{"formula": "CoFeGaV", "sg": "F-43m, cubic", "xc": "SevenNet-l3i5 (machine-learned potential)", "volume of the conventional unit cell (Z = 4) [Å³]": 189.5, "volume per atom [Å³]": 11.85}
{"formula": "ordered ZrSe0.25S0.75", "sg": "I4mm, tetragonal", "xc": "DFT (PBEsol)", "volume of the conventional unit cell (16 atoms) [Å³]": 287.4}
{"formula": "ordered InP0.4As0.6", "sg": "Imm2, orthorhombic", "xc": "DFT (r2SCAN)", "volume of the conventional unit cell [Å³]": 547.1, "number of atoms in the cell": 20, "volume per atom [Å³]": 27.36}
{"formula": "Li4O5Te", "sg": "P-1, triclinic", "xc": "hybrid DFT (HSE06)", "volume of the conventional unit cell (Z = 2) [Å³]": 182.6}
{"formula": "In6N5As", "sg": "P31m", "xc": "DFT (PBEsol)", "volume of the conventional unit cell [Å³]": 205.5, "number of formula units Z": 1}
{"formula": "B3FeW3", "sg": "Cmcm, orthorhombic", "xc": "DFT (r2SCAN)", "volume of the conventional unit cell [Å³]": 289.0, "number of atoms in the cell": 28}
{"formula": "Al8Co3Cu3Ni2", "sg": "Pmm2, orthorhombic", "xc": "MACE-MPA-0 (machine-learned potential)", "volume of the conventional unit cell [Å³]": 195.3, "number of formula units Z": 1}
{"formula": "rhombohedral Sb", "sg": "R-3m, rhombohedral", "xc": "MACE-MPA-0 (machine-learned potential)", "remark": "doubtful: it relaxed to a cell whose proportions differ from the given one's by over 8%", "volume of the conventional unit cell (hexagonal axes) [Å³]": 194.2, "number of atoms in the cell": 6}
{"formula": "Fr2I6KSb", "sg": "Fm-3m, cubic", "xc": "r2SCAN+rVV10", "volume of the conventional unit cell (40 atoms) [Å³]": 1962}
{"formula": "GaIn3N6Sc2", "sg": "C2/m, monoclinic", "xc": "DFT (r2SCAN)", "volume of the conventional unit cell (Z = 2) [Å³]": 281.4, "volume per atom [Å³]": 11.73}
{"formula": "Hf2Zr3Zn", "sg": "P4/mmm", "xc": "DFT (r2SCAN)", "volume of the conventional unit cell (6 atoms) [Å³]": 129.2}
{"formula": "N4Ta3W", "sg": "C2, monoclinic", "xc": "hybrid DFT (HSE06)", "volume of the conventional unit cell (Z = 2) [Å³]": 168.2}
{"formula": "Fe2WZn", "sg": "Fm-3m, cubic", "xc": "DFT (r2SCAN)", "volume of the conventional unit cell (16 atoms) [Å³]": 207.2}
{"formula": "La2Mn5NiO12", "sg": "Immm, orthorhombic", "xc": "DFT (r2SCAN)", "volume of the conventional unit cell [Å³]": 438.0, "number of atoms in the cell": 40}
{"formula": "Al5IrOs3Si", "sg": "P4mm, tetragonal", "xc": "DFT (PBEsol)", "volume of the conventional unit cell (Z = 1) [Å³]": 134.6}
{"formula": "Ta3VW2N6", "sg": "Pmm2", "xc": "DFT (r2SCAN)", "volume of the conventional unit cell [Å³]": 123.4, "number of atoms in the cell": 12, "volume per atom [Å³]": 10.29}